{"compound": "YMo2SiC", "space_group": "Cmcm", "method": "r2SCAN", "unit cell volume [Å³]": 322.2, "number of atoms in the cell": 20}
{"compound": "Cu8Cr", "space_group": "I4/mmm, no. 139", "method": "PET-OMat-S (machine-learned potential)", "unit cell volume (Z = 2) [Å³]": 218.1, "volume per atom [Å³]": 12.11}
{"compound": "NiTiSi4", "space_group": "R-3m, no. 166", "method": "PBEsol", "unit cell volume (hexagonal axes, 18 atoms) [Å³]": 260.1}
{"compound": "CdAgI3", "space_group": "C2/m, no. 12", "method": "PET-OMAD-S (machine-learned potential)", "unit cell volume (Z = 4) [Å³]": 688.2}
{"compound": "ordered Mg0.25Zn0.75O", "space_group": "P-4m2, no. 115", "method": "MACE-MPA-0 (machine-learned potential)", "unit cell volume [Å³]": 98.94, "number of atoms in the cell": 8}
{"compound": "Al2ScBN4", "space_group": "Pm, no. 6", "method": "PBE", "unit cell volume (8 atoms) [Å³]": 82.63}
{"compound": "Ga2Al6Mn", "space_group": "P-62m, no. 189", "method": "PBEsol", "unit cell volume [Å³]": 139.1, "number of formula units Z": 1}
{"compound": "Cr2MnK2S6", "space_group": "Cm, no. 8", "method": "r2SCAN", "unit cell volume (22 atoms) [Å³]": 475.2}
{"compound": "Heusler InHfPd2", "method": "optB86b-vdW", "unit cell volume [Å³]": 279.7, "number of formula units Z": 4}
{"compound": "Ag2KSbS3", "space_group": "P-1, no. 2", "method": "r2SCAN", "unit cell volume (Z = 4) [Å³]": 702.2}
{"compound": "NbYN2I2", "space_group": "P2_1/m, no. 11", "method": "r2SCAN+D4", "unit cell volume (Z = 2) [Å³]": 302.6}
{"compound": "AlGa3P3Sb", "space_group": "Pmm2, no. 25", "method": "PBEsol", "unit cell volume [Å³]": 176.8, "number of atoms in the cell": 8}